ScAlO3 (space group R3c) by hybrid DFT (HSE06) => calculated band gap 6.65 eV
TaB2 (10-12) on a ZnF2 (100) substrate by r2SCAN+rVV10 => shortest distance across 2.00 Å, interface dipole -1.17 eV
PdPbF6 (space group R-3m) by hybrid DFT (HSE06) => calculated smallest direct gap 3.948 eV
Li2RuO4 (space group P4122) by DFT (r2SCAN) => resistivity times mean free path along worst axis 187 ×10⁻¹⁶ Ω m², spin polarisation of current 100 %
Cu2FeSiS4 (space group Pmn21) by DFT (r2SCAN) => mean spins with what they induce (Fe) 4 μB
Cs2 La1 Pa1 S4 (space group P2/m) by r2SCAN+rVV10 => calculated band gap 0.00 eV
Rh9PdPt2 (space group P4/mmm) by DFT (r2SCAN) => mean Bader basin volume (Rh) 13.7 Å³, mean Bader basin volume (Pd) 14.0 Å³, mean Bader basin volume (Pt) 15.7 Å³
Ag2 Ru1 Y2 (space group I4/mmm) by DFT (r2SCAN) => reflectance (450 nm) 42 %, reflectance (550 nm) 48 %, reflectance (633 nm) 57 %, reflectance (650 nm) 56 %